Calculated properties

Q: What does rev-vdW-DF2 give for BeS in No. 164?
A: The cell volume is 62.75 Å³, the number of atoms in the cell is 4 and the volume per atom is 15.69 Å³.

Q: What does r²SCAN give for BaVNiAs$_2$ in No. 119?
A: The unit-cell volume is 212.5 Å³ and the number of atoms in the cell is 10.

Q: What does r²SCAN give for ZrNiCuAl in No. 164?
A: The cell volume (8 atoms) is 119.0 Å³ and the volume per atom is 14.88 Å³.

Q: What does LDA give for HgMnSeTe in R-3m?
A: The unit cell volume (hexagonal axes) is 520.6 Å³ and the number of formula units Z is 6.